{"formula": "Au4GaSb", "sg": "R3", "xc": "PET-OMat-S (machine-learned potential)", "cell volume V (hexagonal axes) [Å³]": 363.5, "number of formula units Z": 3, "volume per atom [Å³]": 20.19}
{"formula": "β-beryllium monoxide", "xc": "r2SCAN+rVV10", "conventional cell volume [Å³]": 56.62, "number of atoms in the cell": 8}